Computed values

1. α-tin: DFT (r2SCAN) cell volume V (8 atoms) 282.9 Å³
2. cubic CaAg5 (space group F-43m): DFT-PBEsol conventional cell volume 461.5 Å³, number of atoms in the cell 24, volume per atom 19.23 Å³
3. tetragonal Pt8In (space group I4/mmm): DFT-PBEsol cell volume V (Z = 2) 277.4 Å³
4. rhombohedral Hf2Co3Zn (space group R-3m): DFT (r2SCAN) conventional cell volume (hexagonal axes, 18 atoms) 257.8 Å³, volume per atom 14.32 Å³
5. hexagonal HfMoN2 (space group P-6m2): PET-MAD-S 1.6 (machine-learned potential) volume of the unit cell 87.57 Å³, number of formula units Z 2
6. orthorhombic CaNiGa2 (space group Cmcm): DFT (r2SCAN) unit-cell volume 287.5 Å³, number of atoms in the cell 16
7. cassiterite (tin dioxide): DFT-PBEsol conventional cell volume 73.29 Å³, number of atoms in the cell 6
8. scheelite-type CaMoO4 (space group I41/a): r²SCAN+U cell volume V (24 atoms) 310.8 Å³
9. tetragonal Sr3W2N6 (space group I4/mmm): DFT-PBEsol unit-cell volume (22 atoms) 322.4 Å³
10. orthorhombic BiGa3O6 (space group Cmc21): r²SCAN+rVV10 cell volume V 1541 Å³, number of atoms in the cell 120, volume per atom 12.84 Å³
11. tetragonal lithium aluminate (LiAlO2) (space group I-42d): DFT-PBEsol unit cell volume 162.0 Å³, number of atoms in the cell 16
12. monoclinic SnSeO5 (space group C2/c): MACE-MPA-0 (machine-learned potential) volume of the conventional unit cell (Z = 4) 426.5 Å³